r2SCAN run on CrRuFe2P4 [Pm] finished: mean bond length between the Cr site and its 6 nearest neighbours = 2.369 Å